Calculated properties

1. orthorhombic CoPt2Zn8 (space group Immm, orthorhombic): DFT (r2SCAN) Co 3d electron count per atom (filled states) 8.1, cobalt 3d band centre (filled states only, Fermi level at zero) -2.11 eV, Pt 5d electron count per atom (filled states) 9.4, platinum 5d band centre (filled states only, Fermi level at zero) -3.65 eV, Zn 3d electron count per atom (filled states) 10, zinc 3d band centre (filled states only, Fermi level at zero) -7.61 eV
2. monoclinic CmP5 (space group P2_1/m, monoclinic): DFT (r2SCAN) Cm 6d electron count per atom (filled states) 2.0, centroid of the occupied Cm 6d PDOS (VBM set to zero) -3.30 eV, Cm 5f electron count per atom (filled states) 7.1, centroid of the occupied Cm 5f PDOS (VBM set to zero) -3.34 eV, P 3p electron count per atom (filled states) 3.5, mean energy of the filled phosphorus 3p states measured from the valence band edge -3.91 eV
3. triclinic C32H30N4O10 (space group P-1, triclinic): r²SCAN+rVV10 C 2p electron count per atom (filled states) 2.7, mean energy of the filled carbon 2p states measured from the valence band edge -4.93 eV, H 1s electron count per atom (filled states) 0.6, mean energy of the filled hydrogen 1s states measured from the valence band edge -5.84 eV, O 2p electron count per atom (filled states) 4.7, mean energy of the filled oxygen 2p states measured from the valence band edge -3.71 eV
4. hexagonal AuBiCa (space group P6_3mc, hexagonal): r²SCAN+rVV10 Au 5d electron count per atom (filled states) 9.7, gold 5d band centre (filled states only, Fermi level at zero) -5.28 eV, Bi 6s electron count per atom (filled states) 1.8, bismuth 6s band centre (filled states only, Fermi level at zero) -11.88 eV, Bi 6p electron count per atom (filled states) 4.3, bismuth 6p band centre (filled states only, Fermi level at zero) -3.35 eV